formula & symmetry & functional & result \\
\hline
wurtzite AlAs & - & CHGNet 0.3.0 (machine-learned potential) & volume of the conventional unit cell 94.21 Å³; number of atoms in the cell 4; volume per atom 23.55 Å³ \\
TaWMo & I4mm & GGA-PBEsol & volume of the conventional unit cell (6 atoms) 96.66 Å³; volume per atom 16.11 Å³ \\
rhombohedral PbHgTe$_2$ & No. 166 & PET-MAD-S 1.6 (machine-learned potential) & volume of the conventional unit cell (hexagonal axes, Z = 3) 380.3 Å³ \\
Ce1 Cr4 Mn3 O12 & Im-3 & r²SCAN+U & volume of the conventional unit cell 407.2 Å³; number of formula units Z 2; volume per atom 10.18 Å³ \\
monoclinic C$_3$Si$_3$N$_8$ & No. 6 & GGA-PBEsol & volume of the conventional unit cell (Z = 1) 116.2 Å³ \\
monoclinic Rb$_2$CaThO$_4$ & No. 10 & PET-OMat-S (machine-learned potential) & volume of the conventional unit cell 151.3 Å³; number of atoms in the cell 8 \\
monoclinic Hf$_{26}$N$_{35}$ & No. 12 & r²SCAN & volume of the conventional unit cell 1619 Å³; number of formula units Z 2 \\
K4MgP14 & P-1 & LAK & volume of the conventional unit cell 1080 Å³; number of atoms in the cell 38 \\
orthorhombic CoThN & No. 63 & r²SCAN & volume of the conventional unit cell 193.0 Å³; number of formula units Z 4; volume per atom 16.08 Å³ \\
Pb9Nb8S16F18 & P-3 & r²SCAN & volume of the conventional unit cell 994.0 Å³; number of formula units Z 1; volume per atom 19.49 Å³ \\
orthorhombic EuRuGe$_2$ & No. 62 & PBE+U & volume of the conventional unit cell (16 atoms) 333.8 Å³ \\
tetragonal Ca$_2$AgGa & No. 123 & PET-OMat-S (machine-learned potential) & volume of the conventional unit cell 101.5 Å³; number of atoms in the cell 4 \\
rhombohedral FeF$_3$ & No. 167 & HSE & volume of the conventional unit cell (hexagonal axes, 24 atoms) 334.6 Å³ \\
Hf2TiCN2 & Imm2 & PET-OMAD-S (machine-learned potential) & volume of the conventional unit cell 132.0 Å³; number of formula units Z 2 \\
triclinic Po$_3$Se$_2$S$_4$ & No. 1 & r²SCAN+D3(BJ) & volume of the conventional unit cell 250.5 Å³; number of atoms in the cell 9 \\
tetragonal Rh$_2$Pt & No. 139 & PET-OMAD-S (machine-learned potential) & volume of the conventional unit cell (Z = 2) 83.83 Å³ \\